* rhombohedral ScRu intermetallic in #166: PET-MAD-S 1.6 (machine-learned potential) unit cell volume (hexagonal axes) 97.87 Å³, number of atoms in the cell 6
* orthorhombic ordered LaIn1.5Ga0.5 in #25: r²SCAN unit cell volume 169.7 Å³, number of atoms in the cell 6
* KCu2TaS4 in Ama2: r²SCAN unit cell volume 757.8 Å³, number of atoms in the cell 32
* monoclinic AgRb2SbCl6 in #14: r2SCAN+rVV10 unit cell volume (Z = 4) 1134 Å³, volume per atom 28.36 Å³
* wurtzite AlAs: r²SCAN unit cell volume (4 atoms) 91.56 Å³
* Al in Im-3m: PBEsol unit cell volume 33.21 Å³, number of atoms in the cell 2
* monoclinic CdAgAsS3 in #9: PET-OMat-S (machine-learned potential) unit cell volume 567.2 Å³, number of formula units Z 4
* orthorhombic Ca3Zn2Cd2 intermetallic in #71: PBEsol unit cell volume 351.6 Å³, number of atoms in the cell 14
* Nb5C6 in P63/mcm: PET-OMat-S (machine-learned potential) unit cell volume 268.1 Å³, number of atoms in the cell 22, volume per atom 12.19 Å³
* triclinic SnIn2Te4S in #1: PBEsol unit cell volume 285.8 Å³, number of formula units Z 1
* tulameenite (CuPt2Fe): PBEsol unit cell volume 53.31 Å³, number of formula units Z 1
* orthorhombic HgCd4SSe4 in #44: r²SCAN unit cell volume 565.2 Å³, number of formula units Z 2
* triclinic lithium thulium tantalum carbide LiTm7Ta8C16 in #2: r²SCAN unit cell volume 403.8 Å³, number of formula units Z 1
* Sc6AlInN8 in Pm: PBE unit cell volume 181.9 Å³, number of atoms in the cell 16
* monoclinic rubidium barium vanadium sulfide RbBaVS4 in #11: PBE unit cell volume 433.6 Å³, number of atoms in the cell 14, volume per atom 30.97 Å³
* rhombohedral cadmium iodide CdI2 in #166: PET-OMat-S+D3(BJ) (machine-learned potential) unit cell volume (hexagonal axes) 321.5 Å³, number of atoms in the cell 9
* monoclinic Ni2Pt2Ir3RuSi8 in #8: PET-OMat-S (machine-learned potential) unit cell volume 430.8 Å³, number of atoms in the cell 32
* tetragonal potassium bismuth zirconium oxide KBiZr2O6 in #121: PBEsol unit cell volume (20 atoms) 272.2 Å³
* ScCdSn in Cmcm: PET-MAD-S 1.6 (machine-learned potential) unit cell volume 262.2 Å³, number of atoms in the cell 12
* orthorhombic LaY2Au intermetallic in #62: r²SCAN unit cell volume 493.1 Å³, number of atoms in the cell 16, volume per atom 30.82 Å³
* Cd3ZnSeTe3 in R3m: r2SCAN+D3(BJ) unit cell volume (hexagonal axes) 751.4 Å³, number of atoms in the cell 24
* monoclinic ordered Mg2Ta0.5Nb0.5N3 in #5: HSE06 unit cell volume (24 atoms) 292.7 Å³
* Nb2Cr3Mo in R-3m: HSE06 unit cell volume (hexagonal axes, Z = 3) 259.0 Å³
* columbite Nb2CoO6: r2SCAN+U unit cell volume 410.4 Å³, number of formula units Z 4